DFT results

| formula | symmetry | system | method | remark | energy of formation [eV] |
|---|---|---|---|---|---|
| Sr₄MgSiTe₂Se | P4/nmm, #129 | neutral vacant Se site (Va_Se), Se-rich growth conditions | r2SCAN+rVV10 | - | 5.10 |
| ordered Ta₀.₆Nb₀.₄C | Immm, #71 | neutral vacant C site (Va_C) (site 1 of 3), relative to the pure elements, supercell of 50 atoms | DFT-r2SCAN | - | 0.60 |
| InAl2Sb3 | Pm | neutral Al vacancy (site 3 of 4), 24-atom cell, from the pure elements | SCAN | doubtful: it includes the strain energy of another functional's geometry | 2.55 |
| SrTaNO₂ | P4mm, #99 | neutral vacant Ta site (Va_Ta), relative to the pure elements, supercell of 30 atoms | DFT-r2SCAN | doubtful: it includes the strain energy of another functional's geometry | 13.47 |
| Ba₃Rh₂BiO₉ | P3̄m1, #164 | neutral vacant Rh site (Va_Rh), relative to the pure elements, supercell of 30 atoms | MACE-MPA-0 (machine-learned potential) | - | 2.71 |
| KAs | P2₁2₁2₁, #19 | neutral vacant K site (Va_K) (5-fold site), 32-atom supercell, K-rich conditions | PET-OMat-S (machine-learned potential) | - | 0.91 |
| La2Zn3GaGe4 | P-4m2 | neutral La vacancy, 30-atom cell, from the pure elements | DFT-r2SCAN | doubtful | 2.91 |
| YGaS3 | Ama2 | neutral Ga vacancy, Ga-rich | r2SCAN+rVV10 | - | 4.85 |
| ordered Sr₀.₅Ca₀.₅Ag | Pmma, #51 | neutral vacant Ag site (Va_Ag) (next to 2 Ag, 6 Ca and 1 Sr), relative to the pure elements, supercell of 32 atoms | r2SCAN+D4+SOC | doubtful: it includes the strain energy of another functional's geometry | 0.83 |
| Ti₂TaMo₂ | R3̄m, #166 | neutral Ta-on-Ti antisite (Ta_Ti), relative to the pure elements, supercell of 35 atoms | DFT-r2SCAN | - | 0.00 |
| Hf₂Zr₂Co₂In₅ | P2/m, #10 | neutral Co-on-Zr antisite (Co_Zr), relative to the pure elements, supercell of 33 atoms | DFT-PBEsol | - | 2.30 |
| Rb₃Ti₃P₇S₂₅ | P6₃, #173 | neutral vacant P site (Va_P), 6c position, (x, y, z) = (0.13, 0.64, 0.51), phosphorus-rich environment | r2SCAN+rVV10 | - | 2.35 |
| MgCo6P4 | P-6m2 | neutral Co vacancy, site 3j at 0.54 0.46 0, Co-rich | DFT-r2SCAN | - | 1.07 |
| BaCaSb | P4/nmm, #129 | neutral vacant Sb site (Va_Sb), relative to the pure elements, supercell of 24 atoms | DFT-r2SCAN | - | 3.90 |
| Pt₃Cd₂Ga | R3̄m, #166 | neutral vacant Pt site (Va_Pt), Pt-rich growth conditions | DFT-r2SCAN | - | 1.61 |
| Pb₄SnTe₅ | Immm, #71 | neutral Cu at an interstitial site (Cuᵢ), relative to the pure elements, supercell of 30 atoms | PET-MAD-S 1.6 (machine-learned potential) | - | 1.04 |